DFT results

We ran r2SCAN meta-GGA on V$_3$Ge in contact with GaN(000$\bar{1}$) and found that its interfacial energy σ is 0.95 J/m².